[revPBE] Cs2ZnGe3Se8 in P2_12_12_1, no. 19 (remark: it relaxed far from the starting structure): theoretical Eg^dir = 1.50 eV; vs expt.: band gap = 2.31 eV (orthorhombic)
[HSE06] titanium borate in C2/c, no. 15: theoretical Eg^dir = 2.71 eV
[r2SCAN] Na3Y2US6 in C2/m, no. 12: theoretical Eg^dir = 0.39 eV, theoretical E_gap with SO coupling = 0.28 eV
[HSE06] NaCm(CO3)2 in Pmc2_1, no. 26: theoretical Eg^dir = 6.31 eV, theoretical E_gap with SO coupling = 5.82 eV